- hexagonal SrPt$_6$B$_2$ (P6/mmm): SevenNet-0 (machine-learned potential) unit cell volume (Z = 1) 155.6 Å³
- Mg2Zn3Se5 (I4/mmm): MACE-MPA-0 (machine-learned potential) unit cell volume 398.2 Å³, number of formula units Z 2
- orthorhombic TaNbGe (Fmmm): HSE06 unit-cell volume (Z = 8) 402.7 Å³, volume per atom 16.78 Å³
- GaBAsSb (P3m1): LDA unit cell volume 76.20 Å³, number of atoms in the cell 4
- tetragonal La$_2$RuPd$_3$Ge$_4$ (P$\bar{4}$m2): r²SCAN cell volume V 191.6 Å³, number of formula units Z 1
- tetragonal ordered Cd$_{0.5}$Hg$_{0.5}$Se$_{0.5}$Te$_{0.5}$ (I$\bar{4}$m2): MACE-MPA-0 (machine-learned potential) unit cell volume (32 atoms) 1081 Å³
- 2H-AuAlO$_2$ (P6$_3$/mmc): r²SCAN unit cell volume (Z = 2) 89.04 Å³
- orthorhombic KAg$_2$NbSe$_4$ (Ama2): r²SCAN+rVV10 unit-cell volume 930.6 Å³, number of atoms in the cell 32
- tetragonal HfSi$_5$N$_8$ (I$\bar{4}$): GFN1-xTB (tight binding) volume of the conventional unit cell (Z = 2) 309.0 Å³
- orthorhombic BaPd$_2$Zn$_5$ (Immm): r²SCAN unit cell volume (Z = 2) 309.9 Å³, volume per atom 19.37 Å³
- hexagonal CrWB$_4$ (P6/mmm): MS-PBEl (remark: doubtful) volume of the unit cell 100.2 Å³, number of atoms in the cell 12
- hexagonal CrIr$_5$ (P$\bar{6}$2m): r²SCAN unit cell volume (6 atoms) 82.93 Å³
- monoclinic C$_{12}$H$_{16}$CdN$_2$S$_8$ (C2/m): r²SCAN+rVV10 unit cell volume (Z = 2) 1052 Å³
- cubic In$_3$TaSe$_4$ (I$\bar{4}$3m): r²SCAN+rVV10 unit cell volume 471.2 Å³, number of formula units Z 2, volume per atom 29.45 Å³
- monoclinic LiSeO$_3$F (C2/m): r²SCAN+D3(BJ) unit cell volume 322.2 Å³, number of formula units Z 4
- monoclinic Rb$_2$Cu$_2$Cl$_3$Br$_3$ (Cm): PET-OMat-S (machine-learned potential) unit cell volume 584.7 Å³, number of formula units Z 2